Q: What does derived from HSE06, and from the study of doping limits (r2SCAN+rVV10, against HSE06's band edges) give for AlCuP2S6 (R3, No. 146)?
A: The energy difference between the n-type and p-type doping limits is 0.23 eV.